Computed values

According to r2SCAN+rVV10, a (101)-oriented surface of Y₄SnTe₃ (space group I4/mmm) (outermost layer a half-occupied layer of YTe, subsurface YTe and YSn) has a tensile surface stress averaged over directions of 0.9 N/m. According to r2SCAN+rVV10, the (100) surface of RhBi3 (space group Pnma) (ending in Bi over Bi, RhBi and Bi) has a tensile surface stress averaged over directions of 1.1 N/m. At the r²SCAN level, a (112̄0)-oriented surface of YRu₃B₂ (space group P6/mmm) (outermost layer a half-occupied layer of Ru, subsurface YRuB₂) shows a tensile surface stress averaged over directions of 1.1 N/m. According to r2SCAN+U, the (111) surface of TiBO3 (space group C2/c) (ending in O over TiBO) has a tensile surface stress averaged over directions of 0.8 N/m. According to r²SCAN, a (0001)-oriented surface of CeB₂C (space group R3̄m) (outermost layer a half-occupied layer of Ce, subsurface Ce and B₆C₃) has a tensile surface stress averaged over directions of 1.0 N/m. At the r²SCAN level, a (102)-oriented surface of YScIr₂ (space group P4/mmm) (outermost layer Ir, subsurface YSc) shows a tensile surface stress averaged over directions of 2.6 N/m. At the r²SCAN level, a (100)-oriented surface of Na₂Pr₄O₂Cl₉ (space group P2₁/m) (outermost layer 4 Cl, subsurface 2 Na) (remark: 4f levels left out) shows a tensile surface stress averaged over directions of 0.4 N/m. At the r²SCAN level, the (100) surface of MnSn3 (space group Cmce) (ending in 2 Sn over Mn) shows a tensile surface stress averaged over directions of -0.3 N/m. According to r²SCAN, a (100)-oriented surface of rutile niobium dioxide (space group P4₂/mnm) (outermost layer O, subsurface Nb) has a tensile surface stress averaged over directions of -1.7 N/m. At the r²SCAN level, a (100)-oriented surface of Y₄GeO₈ (space group Pnma) (outermost layer 2 O, subsurface Y and Ge) shows a tensile surface stress averaged over directions of -0.6 N/m. According to r2SCAN+U, a (112)-oriented surface of CuNiCr₂O₈ (space group C2/m) (outermost layer O, subsurface 2 O) has a tensile surface stress averaged over directions of 1.0 N/m. According to r²SCAN, a (010)-oriented surface of Y₇Pd₂Se₂ (space group Imm2) (outermost layer a half-occupied layer of YSe₂, subsurface Y) has a tensile surface stress averaged over directions of 0.4 N/m.